| formula | space group | case | functional | remark | result |
|---|---|---|---|---|---|
| Ba2SrSeO6 | Fm-3m, no. 225 | Ba vacancy (V_Ba) | HSE | - | (2+/+) defect level below the bottom of the conduction band 4.03 eV |
| Co2Al3Si | Fd-3m, no. 227 | - | r²SCAN | metallic, and in good metals electrons carry most of the heat | bulk-to-shear modulus ratio 1.54; compressional wave velocity 7.81 km/s; shear sound velocity 4.61 km/s; mean sound speed 5.10 km/s; Debye temp. 655 K; glass limit of κ_lat 1.8 W m-1 K-1 |
| BaLaAuTeSe2 | Cmcm | Mg on La's site, in the growth that favours it most | r2SCAN+rVV10 with HSE06 band edges | - | energy of formation for net charge +1 with the electron chemical potential at the VBM 1.92 eV; energy of formation for net charge 0 with the electron chemical potential at the VBM 1.34 eV; energy of formation for net charge -1 with the electron chemical potential at the VBM 1.37 eV |
| (0001)-oriented hcp Ca surface | P63/mmc, no. 194 | 12.8 Å thick layer | MEAM (force field) | - | surface energy 0.35 J m-2 |
| Mn3CrTe8 | R-3m, no. 166 | - | r2SCAN+rVV10 | - | G-modulus 12.6 GPa; E-modulus 33.3 GPa; Poisson ratio (ν) 0.32; volumetric mass density 6.34 g/cm³; bulk modulus 29.8 GPa; A^U 1.8 |
| ZnMnTeO6 | P-31c, no. 163 | - | HSE | - | computed Eg (direct) 3.84 eV; computed band gap in the presence of spin-orbit coupling 3.81 eV |
| SnHgS2 | P-3m1, no. 164 | - | r²SCAN | - | heat of formation -0.35 eV per atom |
| monoclinic WO3 | P21/c, no. 14 | Cu interstitial defect (Cu_i), at the chemical potential limit most favorable to the defect | r2SCAN with HSE06 band edges | further charges may be stable | energy of formation for net charge +3 with the electron chemical potential at the VBM -5.19 eV; energy of formation for net charge +2 with the electron chemical potential at the VBM -4.37 eV; energy of formation for net charge +1 with the electron chemical potential at the VBM -2.00 eV; energy of formation for net charge 0 with the electron chemical potential at the VBM 0.90 eV |
| Tl3OsBr2Cl6 | C2/m, no. 12 | - | r2SCAN+rVV10 | - | principal EFG component Vzz at the Br site 5.84 ×10²¹ V/m²; (Vxx − Vyy)/Vzz at the Br site 0.70; magnitude of the Br quadrupole coupling constant 43.6 MHz; position of the highest-frequency peak in the bromine NQR spectrum 23.5 MHz |
| C14H12Cl2Te2 | C2/c | - | r2SCAN+rVV10 shifted to the HSE06 gap | - | refractive index at 589 nm normal to the ab plane 1.92; refractive index along the b axis at 589 nm 2.11; refractive index for 589 nm light polarised parallel to the a-axis 2.14 |
| V3Ge | Cmcm | - | HISS+SOC | - | electronic density of states near the Fermi level (within about 0.2 eV) 0.439 states/eV per atom |
| monoclinic La2CoMnO6 | - | - | r2SCAN+U | - | elastic stiffness C46 -0.3 GPa |
| Tb2CuGe4O12 | P-1 | - | r²SCAN | - | n-type DOS effective mass 14 mₑ; effective density of states in the conduction band at 300 K 1.3e+21 per cm³; gap to the next-higher conduction band in the same spin channel 1.36 eV; effective mass of a hole (m*h) 11 mₑ; DOS effective mass m*_DOS (holes) 10 mₑ; effective density of states at the valence band edge at 300 K 8.5e+20 per cm³ |
| chalcopyrite MgSnAs2 | I-42d | As vacancy | DD-RSH-CAM | - | (+/0) defect level above the top of the valence band 0.70 eV; donor ionization energy (+/0) 0.76 eV; acceptor ionization energy (0/−) 0.99 eV; (0/−) defect level below the bottom of the conduction band 0.47 eV |
| orthorhombic MgSiN2 | Pna21, no. 33 | - | strained cells' stresses (r2SCAN+rVV10) | - | longitudinal modulus used as AMSET input 343 GPa |
| C2/m NbSb2(20-1) on Pm-3m TbHg(100) | - | - | r2SCAN+rVV10 | - | work of separation 2.90 J m-2; shortest nearest-neighbor distance across the interface 2.94 angstrom; Φ(film) − Φ(substrate) 1.43 eV |